DFT-PBE gives RhNi [I41/amd] a net magnetic moment of 1.6 μB per formula unit.

r2SCAN+U gives CuK3O2 [P42/mnm] a magnetic moment of 0.00 μB per formula unit.